Computed values

[r²SCAN+rVV10] AuSb2 (space group Cmcm): ε′(633 nm) = -37, ε_2 at 633 nm = 20
[r2SCAN meta-GGA] Ag6AuBi (space group P4/mmm): Ag 4d contribution to N(E_F) in states per eV per Ag atom = 0.042, Au 5d contribution to N(E_F) in states per eV per Au atom = 0.073, Bi 6s contribution to N(E_F) in states per eV per Bi atom = 0.029, Bi 6p contribution to N(E_F) in states per eV per Bi atom = 0.59
[r²SCAN+rVV10] Pt(111) on a ScTaO4(110) substrate (remark: this method failed a lab check: work of separation): work of separation per unit area = 1.12 J/m²
[DFT (PBEsol)] Ga4NAs2Sb (space group I-42m), (100)-oriented surface, 13.8 Å slab: surface energy = 0.96 J/m²